According to HSE06 + spin-orbit coupling, valence-band holes in CaSn(PO$_{4}$)$_{2}$ (C2/m) has a thermoelectric power (TEP) at 900 K with doping of 1e+18 per cubic centimetre of 776 μV K⁻¹, a thermoelectric power (TEP) at 900 K with doping of 1e+19 per cubic centimetre of 577 μV K⁻¹, a thermoelectric power (TEP) at 900 K with doping of 1e+20 per cubic centimetre of 379 μV K⁻¹ and a thermoelectric power (TEP) at 900 K with doping of 1e+21 per cubic centimetre of 180 μV K⁻¹.